{"compound": "triclinic AgInSnTe3Se", "space_group": "P1, no. 1", "method": "SCAN", "remark": "doubtful: it includes the strain energy of another functional's geometry", "energy relative to the composition-weighted average of AgInSnTe4 and AgInSnSe4 in their I-4 forms [meV per atom]": 5.711}